Bi2 Ge3 Te6 [R-3m], conduction-band electrons
functional: HSE06 + SOC
Seebeck coefficient at 900 K (doping 1e+20 per cm³): -119 μV/K

CdSe (cadmium selenide) [R3m], conduction-band electrons
functional: r2SCAN + SOC
Seebeck coefficient at 900 K (doping 1e+18 per cm³): -353 μV/K
Seebeck coefficient at 900 K (doping 1e+19 per cm³): -173 μV/K